Computed values

ordered TlGaS₁.₅Te₀.₅ (space group P3m1, No. 156), at 1.5 GPa by GW (G₀W₀@PBE) => theoretical band gap 0.25 eV
NiRh₂Se₄ (space group Fd3̄m, No. 227) by hybrid DFT (HSE06) => theoretical band gap 0.00 eV
CaAu₃Ge (space group I4mm, No. 107) by DFT (r2SCAN) => theoretical band gap 0.00 eV
NbOIBr (space group P1, No. 1) by HSE06+D3(BJ) => theoretical band gap 1.78 eV
LaZr₂Si₄ (space group Immm, No. 71) by DFT (r2SCAN) => theoretical band gap 0.00 eV
lanthanum diarsenide (space group P2₁/c, No. 14) by hybrid DFT (HSE06) => theoretical band gap 0.41 eV
Ca₆HfSe₂S₆ (space group Fm3̄m, No. 225) by LDA (VWN) => theoretical band gap 2.07 eV
wurtzite cadmium selenide (space group P6₃mc, No. 186), (112̄0) biaxial strain, ε∥ = -1.5%, ε⊥ = 0 by vdW-DF2 (remark: doubtful: the gap is so narrow that the bands may be crossed or inverted) => theoretical band gap 0.13 eV; vs experimental value: unstrained CdSe (P63mc): band gap = 1.8 eV (0 K)
KCuNiSe₃ (space group P2₁/m, No. 11) by hybrid DFT (HSE06) => theoretical band gap 0.00 eV
Ag₂₄S₈ClF₇ (space group R3, No. 146) by evGW0 => theoretical band gap 1.87 eV
ordered Zr₀.₈Ti₀.₂In (space group P4/mmm, No. 123) by DFT (PBEsol) => theoretical band gap 0.00 eV
Bi₂O₂(SeO₄) (space group Ccce, No. 68) by GW (G₀W₀@r2SCAN) => theoretical band gap 3.94 eV
Nb₄Ni (space group Fmmm, No. 69) by DFT (r2SCAN) => theoretical band gap 0.00 eV
Al₃N₂As (space group P3m1, No. 156) by DFT (LDA) => theoretical band gap 0.00 eV
ordered NaSr₀.₅Ca₀.₅Sb (space group P4̄m2, No. 115), 1:1 superlattice by GW (G₀W₀@r2SCAN) => theoretical band gap 2.58 eV
Mg2CdZn2Te5 (space group I-4m2) by hybrid DFT (HSE06) => theoretical band gap 2.32 eV
NaMg4Ag5 (space group P4/mmm) by DFT (r2SCAN) => theoretical band gap 0.00 eV
BaZn(SeO₃)₂ (space group P2₁/c, No. 14) by hybrid DFT (HSE06) => theoretical band gap 5.24 eV; vs experimental value: BaZn(SeO3)2 (monoclinic): optical gap = 3.8 eV
rutile NiF2 (space group P42/mnm) by hybrid DFT (HSE06) => theoretical band gap 5.98 eV; vs experimental value: band gap = 9.0 eV
Ge0.722Si2.278N4 (space group P63/m), random alloy by hybrid DFT (HSE06) => theoretical band gap 5.44 eV
BiGaO3 (space group R3c) by BEEF-vdW => theoretical band gap 3.28 eV
CaScO(BO₃) (space group Pnma, No. 62) by DD-r2SCANH => theoretical band gap 7.79 eV
MoIr₄Cu₃Al₄(100) (space group C2, No. 5), 8.1 Å thick film by DFT (r2SCAN) => theoretical band gap 0.00 eV
Na₂YAcSe₄ (space group P2/m, No. 10) by r2SCAN+rVV10 => theoretical band gap 2.40 eV
NaCu₂F₈ (space group C2/m, No. 12) by DFT (r2SCAN) => theoretical band gap 0.00 eV
Cr3Si4 (space group I4/mmm), (110) surface, 8.5 Å film by hybrid DFT (HSE06) => theoretical band gap 0.00 eV
ZrNbTe4 (space group C2/m) by DFT (r2SCAN) => theoretical band gap 0.00 eV
AlI₃Cl₆ (space group C2/c, No. 15) by hybrid DFT (HSE06) => theoretical band gap 2.65 eV
Li₂Mo₂O₅(SeO₃)₂ (space group Pmn2₁, No. 31) by PBE0 => theoretical band gap 4.53 eV
molybdenum disulfide (space group Pa3̄, No. 205), at 2 GPa by hybrid DFT (HSE06) => theoretical band gap 0.00 eV
GeCl3 (space group R-3) by DFT (LDA) => theoretical band gap 3.21 eV
LaAgAuAl₂ (space group I4̄m2, No. 119) by DFT (r2SCAN) => theoretical band gap 0.00 eV